DFT results

- AgCdCuS$_{4}$Si (I$\bar{4}$), Cd-on-Ag antisite defect: hybrid DFT (HSE06) transition level ε(0/+1) measured from the VBM 2.08 eV, transition level ε(0/+1) measured down from the CBM 0.03 eV